First-principles data

[r²SCAN] Sr6RhAu2N (space group P21/c): energy above the convex hull = 76 meV atom⁻¹, atomization energy per atom = 3.31 eV per atom, DOS at EF = 0.48 per eV per atom, γ_bare = 11.3 mJ/(mol K²), theoretical density = 5.73 g/cc, ΔEf with SOC = -0.521 eV per atom
[r²SCAN] Rh₂La₃B₂N₃ (space group #139): energy above the convex hull = 0.0 meV atom⁻¹, atomization energy per atom = 6.25 eV per atom, DOS at EF = 0.20 per eV per atom, γ_bare = 4.8 mJ/(mol K²), theoretical density = 7.61 g/cc
[r²SCAN] Zn₂AuSr₅ (space group #140): energy above the convex hull = 28 meV atom⁻¹, atomization energy per atom = 2.21 eV per atom, DOS at EF = 0.78 per eV per atom, γ_bare = 14.72 mJ/(mol K²), theoretical density = 4.60 g/cc, ΔEf with SOC = -0.300 eV per atom
[r²SCAN+rVV10] Pt₂Ba₃Sb₃ (space group #63): energy above the convex hull = 61 meV atom⁻¹, atomization energy per atom = 4.47 eV per atom, DOS at EF = 0.40 per eV per atom, γ_bare = 7.60 mJ/(mol K²), theoretical density = 8.08 g/cc, ΔEf with SOC = -1.038 eV per atom
[r²SCAN] Ba2CuGa7 (space group P4mm): energy above the convex hull = 23 meV atom⁻¹, atomization energy per atom = 3.23 eV per atom, DOS at EF = 0.30 per eV per atom, γ_bare = 7.1 mJ/(mol K²), theoretical density = 6.30 g/cc
[r²SCAN] InCu₂La₂ (space group #55): energy above the convex hull = 8 meV atom⁻¹, atomization energy per atom = 3.98 eV per atom, DOS at EF = 0.80 per eV per atom, γ_bare = 9.40 mJ/(mol K²), theoretical density = 7.08 g/cc
[r²SCAN+rVV10] LaSbAs2 (space group Cm): energy above the convex hull = 21 meV atom⁻¹, atomization energy per atom = 4.21 eV per atom, DOS at EF = 0.014 per eV per atom, γ_bare = 0.12 mJ/(mol K²), theoretical density = 6.49 g/cc, ΔEf with SOC = -0.919 eV per atom
[r²SCAN+rVV10] La₈P₃Se₄F (space group #166): energy above the convex hull = 73 meV atom⁻¹, atomization energy per atom = 5.70 eV per atom, DOS at EF = 0.48 per eV per atom, γ_bare = 18.1 mJ/(mol K²), theoretical density = 5.94 g/cc
[r²SCAN] KCa3(CO3)4 (space group R32): energy above the convex hull = 44 meV atom⁻¹, atomization energy per atom = 5.76 eV per atom, DOS at EF = 0.57 per eV per atom, γ_bare = 27.2 mJ/(mol K²), theoretical density = 2.45 g/cc
[r²SCAN+rVV10] VTaSe₃ (space group #12): energy above the convex hull = 150 meV atom⁻¹, atomization energy per atom = 5.15 eV per atom, DOS at EF = 0.17 per eV per atom, γ_bare = 1.95 mJ/(mol K²), theoretical density = 7.41 g/cc, ΔEf with SOC = -0.869 eV per atom
[r²SCAN] Sc2TeSe (space group R-3m): energy above the convex hull = 58 meV atom⁻¹, atomization energy per atom = 4.77 eV per atom, DOS at EF = 0.56 per eV per atom, γ_bare = 5.28 mJ/(mol K²), theoretical density = 5.39 g/cc, ΔEf with SOC = -1.547 eV per atom
[r²SCAN] Y₄SiAs₂Se (space group #119): energy above the convex hull = 29 meV atom⁻¹, atomization energy per atom = 5.34 eV per atom, DOS at EF = 0.12 per eV per atom, γ_bare = 2.24 mJ/(mol K²), theoretical density = 5.16 g/cc
[r²SCAN] Hf8Ni21 (space group P-1): energy above the convex hull = 45 meV atom⁻¹, atomization energy per atom = 5.58 eV per atom, DOS at EF = 0.64 per eV per atom, γ_bare = 43.5 mJ/(mol K²), theoretical density = 11.71 g/cc, ΔEf with SOC = -0.461 eV per atom
[r²SCAN] GaMg₂LaGe (space group #107): energy above the convex hull = 18 meV atom⁻¹, atomization energy per atom = 3.39 eV per atom, DOS at EF = 0.39 per eV per atom, γ_bare = 4.60 mJ/(mol K²), theoretical density = 4.85 g/cc
[r²SCAN] ordered V₃W₀.₅Mo₁.₅ (space group #11): energy above the convex hull = 9 meV atom⁻¹, atomization energy per atom = 5.39 eV per atom, DOS at EF = 0.85 per eV per atom, γ_bare = 10.00 mJ/(mol K²), theoretical density = 9.12 g/cc, ΔEf with SOC = -0.097 eV per atom
[r²SCAN] Sn₆Au₂PtNi (space group #14): energy above the convex hull = 69 meV atom⁻¹, atomization energy per atom = 3.84 eV per atom, DOS at EF = 0.36 per eV per atom, γ_bare = 8.4 mJ/(mol K²), theoretical density = 10.16 g/cc, ΔEf with SOC = -0.166 eV per atom